Compound	Symmetry	Case	Method	Remark	Result
triclinic Bi$_{3}$MnNb$_{12}$O$_{36}$	P1	-	r2SCAN	-	calculated E$_{g}$ 1.73 eV
rhombohedral MgTi$_{2}$C	R$\bar{3}$m	-	PBEsol	-	heat of formation -0.53 eV per atom
monoclinic Cs$_{2}$U$_{3}$Se$_{8}$	C2/m	-	r²SCAN+rVV10	-	electron band mass 0.77 m_e
tetragonal PtAgAu$_{6}$	P4/mmm	-	r2SCAN	-	optical absorption per unit volume of a small spherical particle in water between 400 and 700 nm 25 μm²/μm³; optical absorption per unit volume of a small spherical particle in water between 700 and 1350 nm 3.8 μm²/μm³
tetragonal BaBiTe$_{2}$F	P4/nmm	-	HSE06	-	calculated E$_{g}$ 0.92 eV
Mg6IrAg2	P-3m1	-	r2SCAN	-	N(E) within ~0.2 eV of E$_{F}$ 0.354 states/eV per atom
monoclinic Sr$_{8}$Ni$_{3}$N$_{8}$	C2/m	-	r2SCAN	-	density of states effective mass for electrons 8.6 m_e; N$_{C}$ (300 K) 6.3e+20 per cm³; energy offset of the next same-spin conduction band 0.00 eV; hole effective mass 2.1 m_e; valence band DOS mass 4.4 m_e; hole effective density of states (Nv) at 300 K 2.3e+20 per cm³
monoclinic ZrTeS	Pm	-	r²SCAN+rVV10	-	g(E$_{F}$) 0.50 per eV per atom
Nb6PdPt	Pm-3	-	r2SCAN	-	bare intraband plasma frequency ħω_p 2.84 eV; energy of the lowest plasmon mode 13.94 eV; localized surface plasmon resonance quality factor −ε$_{1}$/ε$_{2}$ at 633 nm 0.17; solar absorptance at zero transmittance 32 %; visible light transmittance of a 10 nm film 11 %; average interband dielectric loss factor ε″ over the 800–2500 nm band 72
Cu3Si	Pmmn	-	r2SCAN	-	net magnetic moment μ 0.00 μB/atom
trigonal MgCd$_{5}$Se$_{2}$Te$_{4}$	P3m1	Sb substituting for Te (Sb$_{\mathrm{Te}}$) (site 3 of 4), 1 out of 12	r²SCAN+rVV10	doubtful: it includes the strain energy of another functional's geometry	substitution energy 2.34 eV
monoclinic GaBO$_{3}$	P2$_{1}$	temperature: 300	Boltzmann equation in PET-MAD, on a structure that the potential relaxed and DFT didn't	-	off-diagonal fraction κ$_{OD}$/κ$_{L}$ at 300 K (phonon Boltzmann transport, MLFF) 1.87 %; fractional four-phonon scattering rate Γ$_{4}$/Γ$_{tot}$ of heat-carrying phonons at 300 K from the Boltzmann transport equation (BTE) using an ML interatomic potential 8.8 %; phonon mean free path at 50% cumulative lattice thermal conductivity at 300 K (BTE, machine-learning potential) 61.0 nm; BTE-calculated a-axis lattice thermal conductivity κ$_{L}$ at T = 300 K using a machine learning potential (MLP) 10.81 W/(m K); κ$_{lat}$ along the b axis at 300 K from the phonon Boltzmann equation with a machine-learned potential 11.41 W/(m K); κ$_{L}$,c(300 K) from MLIP + phonon BTE 8.58 W/(m K)
trigonal W$_{5}$Mo	P$\bar{3}$m1	-	LDA	-	N(E) within ~0.2 eV of E$_{F}$ 0.504 states/eV per atom
rhombohedral SrPt$_{2}$Ga	R$\bar{3}$m	-	r2SCAN	-	elastic constant C$_{11}$ 200 GPa; elastic constant C$_{12}$ 76.5 GPa; elastic constant C$_{13}$ 79.6 GPa; elastic constant C$_{33}$ 215 GPa; elastic constant C$_{44}$ 40.6 GPa; elastic constant C$_{14}$ -0.2 GPa
triclinic Pt$_{6}$Cu$_{5}$	P1	-	r2SCAN	-	atomic volume 13.8 Å³ per atom
monoclinic NaLi$_{3}$Pa$_{2}$Te$_{6}$	C2/m	-	r²SCAN+rVV10	-	electron mass parallel to the c-axis 1.4 m_e; m$_{e}$* along b 11 m_e; effective electron mass along a* 27 m_e
hexagonal HfZnAl	P$\bar{6}$m2	-	r2SCAN	-	elastic constant C$_{11}$ 237 GPa; elastic constant C$_{12}$ 59.7 GPa; elastic constant C$_{13}$ 79.0 GPa; elastic constant C$_{33}$ 203 GPa; elastic constant C$_{44}$ 111 GPa
amorphous 66.7Ta$_{2}$O$_{5}$–33.3GeO$_{2}$ (mol%)	-	-	r²SCAN+rVV10	a learned potential made the glass	300 K min. thermal conductivity (Cahill-Pohl) 0.76 W/(m K); Cahill–Pohl κ$_{min}$(T → ∞) 0.82 W/(m K); longitudinal wave velocity 4.00 km/s; shear wave speed 2.25 km/s
Ca2Pt3Au4	Fmmm	-	r2SCAN	-	heat of formation -0.67 eV per atom
trigonal CaMgVI$_{6}$	P312	-	LDA	-	net magnetic moment μ 0.33 μB/atom
AgPtRhO4	Imma	-	r2SCAN	-	root-mean-square displacement of silver atoms along a at 298 K 0.110 Å; rms displacement u$_{rms}$ of Ag along [010] at T = 298 K 0.099 Å; Ag c-axis RMS displacement at 298 K 0.106 Å; root-mean-square displacement of platinum atoms along a at 298 K 0.064 Å; rms displacement u$_{rms}$ of Pt along [010] at T = 298 K 0.058 Å; Pt c-axis RMS displacement at 298 K 0.063 Å
monoclinic K$_{2}$NaNpF$_{6}$	P2$_{1}$/c	-	r2SCAN	-	spontaneous magnetization 0.27 T
tetragonal SrIrPdGa$_{2}$	P4/nmm	-	r2SCAN	-	Sr 4d PDOS at E$_{F}$ (states/eV/Sr atom) 0.33; Ir 5d PDOS at E$_{F}$ (states/eV/Ir atom) 0.49; Pd 4d PDOS at E$_{F}$ (states/eV/Pd atom) 0.30; Ga 4s PDOS at E$_{F}$ (states/eV/Ga atom) 0.063; Ga 4p PDOS at E$_{F}$ (states/eV/Ga atom) 0.48
YSc4In5	P4/mmm	-	r2SCAN	-	g(E$_{F}$) 0.57 per eV per atom
CaLaGa3S7	P21	-	r2SCAN	-	E$_{hull}$ 13 meV atom⁻¹; E$_{coh}$ 4.40 eV per atom; theoretical density 3.54 g/cc
tetragonal TiFe$_{2}$Al$_{5}$	I4/mmm	-	r²SCAN+SOC	-	m$_{orb}$(Ti) for M ∥ c -0.003 μ_B; orbital moment μ$_{L}$ of Ti for spins parallel to the a axis -0.004 μ_B
tetragonal YCu$_{2}$Si$_{2}$	P4/nmm	-	r2SCAN	-	interband imaginary permittivity ε″ at 3 eV 15; interband imaginary permittivity ε″ at 5 eV 9.1
monoclinic Al$_{3}$BN$_{4}$	Cm	-	r²SCAN+rVV10	-	theoretical density 3.32 g/cc; decomposition energy (negative if stable) 251 meV atom⁻¹; E$_{coh}$ 5.95 eV per atom
SmCdB5O10	P21/c	-	HSE06	4f levels left out	calculated E$_{g}$ 6.56 eV
monoclinic Pa$_{2}$N$_{3}$Cl	C2/m	-	HSE06	-	calculated E$_{g}$ (direct) 3.23 eV; calculated electronic band gap E$_{g}$ with SOC included 3.11 eV; calculated direct band gap with SOC 3.17 eV
tetragonal LaIr$_{2}$GaSi	P4/nmm	-	r2SCAN	metallic, and in good metals electrons carry most of the heat	bulk-to-shear modulus ratio 3.22; longitudinal acoustic velocity 4.50 km/s; transverse wave speed c$_{T}$ 2.11 km/s; Debye-averaged speed of sound 2.38 km/s; Debye temperature 269 K; minimal lattice thermal conductivity (k$_{min}$) 0.70 W/(m K)
NiSnTaO6	P42nm	-	r²SCAN+U	-	mean Bader charge on nickel atoms 1.53 e; mean Bader charge on tin atoms 2.62 e; mean Bader charge on tantalum atoms 3.05 e; mean Bader charge on oxygen atoms -1.20 e